Calculated properties

Compound & Symmetry & Case & Functional & Defect formation energy of the ionised donor at the conduction band edge [eV] \\
\hline
Ga$_{2}$InAg$_{3}$Se$_{6}$ & I$\bar{4}$ & Sn on the In site & derived from HSE06, and from the study of a defect (r²SCAN+rVV10, against HSE06's band edges) & 0.95 \\